Computed values

According to r2SCAN, NiRhIr2 in C2/m has a calculated band gap including spin-orbit coupling of 0.00 eV.

According to r2SCAN, Au₃In₂Sn₂ intermetallic in C2/m has a calculated band gap including spin-orbit coupling of 0.00 eV.

At the r2SCAN level, Cu2HgSnSe3S in Cm shows a calculated band gap including spin-orbit coupling of 0.00 eV.

At the r2SCAN level, V₂W₃Mo₂ intermetallic in C2/m shows a calculated band gap including spin-orbit coupling of 0.00 eV.

At the r2SCAN level, Ta₂Nb intermetallic in P-3m1 shows a calculated band gap including spin-orbit coupling of 0.00 eV.

According to r2SCAN, CaPt2AlSi in I-4m2 has a calculated band gap including spin-orbit coupling of 0.00 eV.

According to r2SCAN, Na3CmV2O8 in P21/c has a calculated band gap including spin-orbit coupling of 2.64 eV.

At the r2SCAN level, Al1 Co2 Hf2 Ir2 Zn1 in P-4m2 shows a calculated band gap including spin-orbit coupling of 0.00 eV.

According to HSE06, Ge1 In3 O6 in Cmc2₁ has a calculated band gap including spin-orbit coupling of 0.00 eV.

At the r2SCAN level, YMg₂Ir intermetallic in Pnma shows a calculated band gap including spin-orbit coupling of 0.00 eV.

According to r²SCAN+rVV10, the rubidium copper mercury chloride Rb₃CuHg₂Cl₉ in P-3m1 has a calculated band gap including spin-orbit coupling of 0.00 eV.

At the HSE06 level, ZnIn2(P2S6)2 in P2/c shows a calculated band gap including spin-orbit coupling of 2.61 eV.

According to r²SCAN+rVV10, the tantalum nickel sulfide Ta₂NiS₆ in C2/m has a calculated band gap including spin-orbit coupling of 0.00 eV.

At the r²SCAN+rVV10 level, the cesium potassium thallium bromide Cs₄KTl₃Br₈ in R-3m shows a calculated band gap including spin-orbit coupling of 3.47 eV.

According to r2SCAN, Cu2 Ga2 Ir1 Pd1 Ti2 in P-4m2 has a calculated band gap including spin-orbit coupling of 0.00 eV.

According to r²SCAN+U, the potassium thallium nickel fluoride K₂TlNi₃F₁₂ in R-3m has a calculated band gap including spin-orbit coupling of 0.00 eV.